Computed values

With r2SCAN+rVV10, we obtain for Ca2SnAsBr5 [P3m1] (remark: or more) an electron mass in the heaviest direction of 50 mₑ and a hole mass in the heaviest direction of 50 mₑ.